crystal & space group & method & states at the Fermi level [per eV per atom] \\
\hline
LaRu$_{3}$Si$_{2}$ & No. 191 & DFT (r2SCAN) & 0.26 \\